DFT results

Formula  Space group  Method  r²SCAN adsorption energy E_ads of molecularly adsorbed H2 [eV]
(102)-oriented CuPrSb2 surface  P4/nmm, tetragonal  r2SCAN  -0.14